According to r2SCAN+rVV10, a (101)-oriented surface of In₄(P₂S₆)₃ (P2₁/c) (outermost layer 2 S (out of In₂P₂S₆), subsurface PS₃ (out of InP₂S₆), InPS₃ (out of InP₂S₆), In₂P₂S₄ (out of In₂P₂S₆) and InP₂S₆, from the bulk band edges) has a conduction band minimum below the vacuum level of 4.57 eV.
According to r²SCAN, La₂NiB₁₀ (Pbam) has an average imaginary part of the interband relative permittivity (800–2500 nm) of 20.
According to r2SCAN with HSE06 band edges, ZrC on top of InAlAs₂(110) (remark: this method failed a lab check: a barrier's change between two contacts on one III–V crystal; this method failed a lab check: a barrier's change between two nitrides or other such compounds on Si or Ge) has an Ec − EF at the interface of 0.53 eV and an EF − Ev at the interface of 0.83 eV.
According to r2SCAN + spin-orbit coupling, holes in Ca4Ta6O19 (I23) has a max. power factor/τ (T = 300 K) of 11 ×10¹⁰ W/(m K² s), a max. power factor/τ (T = 600 K) of 14 ×10¹⁰ W/(m K² s) and a max. power factor/τ (T = 900 K) of 14 ×10¹⁰ W/(m K² s).
At the PET-OMat-S (machine-learned potential) level, YCuMg5 (P4/mmm) shows a mean atomic volume of 22.9 Å³ per atom.
According to r²SCAN, SrAu₅Ga₂ (Immm) has a Bader volume averaged over Sr sites of 19.0 Å³, a Bader volume averaged over Au sites of 23.1 Å³ and a Bader volume averaged over Ga sites of 14.4 Å³.
According to r²SCAN, WNi₂Zn (P4/mmm) has a tungsten 5d occupation number per atom of 5.1, a normalized first moment of the occupied W 5d projected density of states about EF of -3.25 eV, a nickel 3d occupation number per atom of 8.9, a normalized first moment of the occupied Ni 3d projected density of states about EF of -2.22 eV, a zinc 3d occupation number per atom of 10 and a normalized first moment of the occupied Zn 3d projected density of states about EF of -7.58 eV.
At the r2SCAN and PBEsol+U level, GaCr₃HfSe₈ (R3m) (remark: signs depend on the cell's orientation) shows an e15 coefficient of -0.12 C/m2, an e22 coefficient of 0.09 C/m2, an e31 coefficient of 0.10 C/m2 and an e33 coefficient of 0.16 C/m2.
At the HSE level, K₃Tl₃VBr₈ (R-3m) shows a calculated smallest direct gap of 3.62 eV and a calculated energy gap including spin-orbit interaction of 3.42 eV.
At the PET-OMat-S (machine-learned potential) level, CoPd₂Ni₆ (C2/m) shows a minimum optical phonon frequency ω_min at the Γ point (imaginary modes negative) of 130.0 cm^-1.
At the r²SCAN level, a (100)-oriented surface of Y₅Rh₂In₄ (Pbam) (outermost layer In, subsurface 2 Y) shows a vacuum work function of 3.58 eV.
According to r²SCAN, ScAg8Al4 (I4/mmm) has a Bader volume averaged over Sc sites of 13.2 Å³, a Bader volume averaged over Ag sites of 20.9 Å³ and a Bader volume averaged over Al sites of 10.8 Å³.
According to r2SCAN+rVV10 shifted to the HSE06 gap, K3La3TiS8 (R-3m) has a calculated absorption threshold measured from the band-gap energy of 0.07 eV, a photon energy at which the direct absorption coefficient reaches 10 μm⁻¹ of 2.74 eV, an α at 589 nm (direct transitions only) of 0.00 per μm and a limiting efficiency of a 0.5-micrometre-thick solar cell based on the direct absorption spectrum of 11.6 %.
According to r²SCAN, W₂RhPt₂ (C2/m) has an imaginary part of the interband dielectric function at 0.5 eV of 93, an imaginary part of the interband dielectric function at 0.75 eV of 76, an imaginary part of the interband dielectric function at 1 eV of 63, an imaginary part of the interband dielectric function at 1.25 eV of 41, an imaginary part of the interband dielectric function at 1.5 eV of 36 and an imaginary part of the interband dielectric function at 2 eV of 27.
At the r2SCAN+rVV10 and r2SCAN level, BaTeS2 (Imm2) shows a stiffness matrix element C44 of 20.7 GPa, a stiffness matrix element C55 of 19.0 GPa and a stiffness matrix element C66 of 8.6 GPa.
At the r2SCAN+D3(BJ) level, Cu₂TiCl₆ (R3) shows a mean atomic volume of 21.4 Å³ per atom.